Computed values

GGA-PBEsol predicts that Rb<sub>2</sub>SeCl<sub>4</sub>Br<sub>2</sub> (I4/mmm, No. 139) has a bulk modulus K of 13 GPa.
PET-MAD-S 1.6 (machine-learned potential) predicts that ordered MgS<sub>0.6</sub>Se<sub>0.2</sub>Te<sub>0.2</sub> (Imm2, No. 44) has a bulk modulus K of 51 GPa.
r²SCAN gives Ta<sub>4</sub>AlC<sub>2</sub> (Cmcm, No. 63) a bulk modulus K of 240 GPa.
r²SCAN predicts that Sc<sub>3</sub>Rh<sub>2</sub>Ag<sub>3</sub> (P-62m, No. 189) has a bulk modulus K of 106 GPa.
r2SCAN+U+rVV10 predicts that CuZn<sub>9</sub>O<sub>10</sub> (P1, No. 1) has a bulk modulus K of 149 GPa.
r²SCAN predicts that Ca<sub>4</sub>Ir (I4<sub>1</sub>/amd, No. 141) has a bulk modulus K of 30 GPa.
r2SCAN+rVV10 gives YZnPO (P4/nmm, No. 129) a bulk modulus K of 91 GPa.
GGA-PBEsol gives BaMgTe<sub>2</sub> (P4/mmm, No. 123) a bulk modulus K of 36 GPa.
r²SCAN gives cubic Laves phase LuAl2 (Fd-3m) a bulk modulus K of 91 GPa.
r2SCAN+rVV10 gives BaSc<sub>2</sub>O<sub>2</sub> (I4/mmm, No. 139) a bulk modulus K of 40 GPa.
PET-OMat-S (machine-learned potential) gives Zn<sub>3</sub>Al<sub>3</sub>As<sub>2</sub>PS<sub>3</sub> (Cm, No. 8) a bulk modulus K of 67 GPa.
r²SCAN predicts that LuB<sub>2</sub>C (Pbam, No. 55) has a bulk modulus K of 195 GPa.
r²SCAN gives Y<sub>3</sub>In<sub>2</sub>Al (P4/mmm, No. 123) a bulk modulus K of 64 GPa.
r²SCAN predicts that Ba<sub>3</sub>CaLa<sub>2</sub>Cu<sub>6</sub>O<sub>13</sub> (Cm, No. 8) has a bulk modulus K of 103 GPa.
r²SCAN gives Sr<sub>3</sub>Zn (P4/mmm, No. 123) a bulk modulus K of 17 GPa.
r2SCAN+rVV10 gives Ca<sub>6</sub>Si<sub>2</sub>N (Fm-3m, No. 225) a bulk modulus K of 44 GPa.
r²SCAN predicts that Ba<sub>10</sub>Cu<sub>5</sub>O<sub>17</sub> (P-1, No. 2) has a bulk modulus K of 85 GPa.
r²SCAN gives SrYGe (I4/mmm, No. 139) a bulk modulus K of 43 GPa.
optPBE-vdW predicts that LuNi2 Laves phase (Fd-3m) (on the lattice of PuNi2) has a bulk modulus K of 114 GPa.
GGA-PBEsol predicts that LiRuO<sub>3</sub> (P2<sub>1</sub>/m, No. 11) has a bulk modulus K of 62 GPa.
r²SCAN gives Ga<sub>3</sub>Te<sub>2</sub>Se<sub>2</sub> (C2/m, No. 12) a bulk modulus K of 45 GPa.
r²SCAN gives KZnCl3 (Pm-3m) a bulk modulus K of 42 GPa.
r2SCAN+rVV10 predicts that Ag<sub>2</sub>GeCl<sub>6</sub> (P-31m, No. 162) has a bulk modulus K of 51 GPa.
r²SCAN predicts that Ca<sub>3</sub>Y<sub>3</sub>Si<sub>4</sub> (Amm2, No. 38) has a bulk modulus K of 62 GPa.